With PET-OMat-S+D3(BJ) (machine-learned potential), we obtain for Ba2AgP [R-3m, no. 166] a second-order elastic constant C44 of 15.94 GPa, a Voigt-Reuss-Hill Poisson ratio ν_VRH of 0.279, a longitudinal sound velocity vl (polycrystalline) of 2.937 km s⁻¹, an isotropic aggregate VS of 1.626 km s⁻¹ and a Debye temperature ΘD from the average sound velocity of 160.8 K.